Calculated properties

α-Al2O3 in R-3c, V_Al-H_i associate | HSE06 (remark: the host may rearrange around v_Al–H_i(+2); the host may rearrange around v_Al–H_i(+1)) | E(2+/+) - E_VBM: 0.70 eV | E_CBM - E(2+/+): 7.40 eV
Cd2SeS in P-4m2, V_S center | HSE06 | E(2+/0) - E_VBM: 1.31 eV | E_CBM - E(2+/0): 0.45 eV
Ba2Ge in Pnma, Li_i center | r²SCAN with HSE06 band edges | E(+/0) - E_VBM: 0.31 eV | E_CBM - E(+/0): 0.00 eV
Ca4GeN4 in P21/c, interstitial Ge | HSE06 | E(2+/0) - E_VBM: 1.58 eV | E_CBM - E(2+/0): 0.87 eV | E(0/-) - E_VBM: 1.92 eV | E_CBM - E(0/-): 0.54 eV | E(-/2-) - E_VBM: 2.34 eV | E_CBM - E(-/2-): 0.11 eV
O3-NaRhO2, F_O center | r²SCAN with HSE06 band edges | E(+/0) - E_VBM: 1.80 eV | E_CBM - E(+/0): 1.42 eV | E(0/-) - E_VBM: 2.30 eV | E_CBM - E(0/-): 0.92 eV
Pb2B2O5 in P1, Tl_Pb center, Wyckoff position 1a (0.57, 0.95, 0.86) | DD-RSH-CAM (remark: further charges may be stable) | E(+/-) - E_VBM: 1.52 eV | E_CBM - E(+/-): 3.19 eV
monoclinic Y2O3 in C2/m, interstitial H | r²SCAN with HSE06 band edges | E(+/-) - E_VBM: 3.45 eV | E_CBM - E(+/-): 2.16 eV
MgZn3O4 in Cm, Al_Zn center, Wyckoff position 2a (0.75, 0, 0.41) | HSE06 | E(+/0) - E_VBM: 3.02 eV | E_CBM - E(+/0): 0.05 eV
AgMg2GaTe4 in I-42m, Zn_Ga center | r²SCAN+rVV10 with HSE06 band edges | E(0/-) - E_VBM: 0.14 eV | E_CBM - E(0/-): 2.03 eV
MgHgCd2S4 in I-42m, Hg on Cd's site | HSE06 | E(2+/0) - E_VBM: 0.04 eV | E_CBM - E(2+/0): 2.18 eV
BiGaIr2S6 in P2_1/m, N_S center, atomic position 2e: 0.05, 0.25, 0.8 | HSE06 | E(0/-) - E_VBM: 0.16 eV | E_CBM - E(0/-): 1.48 eV
HgZn2Te3 in Cc, Al_Zn center, Wyckoff position 4a (0.0, 0.42, 0.0) | HSE06 | E(+/0) - E_VBM: 1.44 eV | E_CBM - E(+/0): 0.00 eV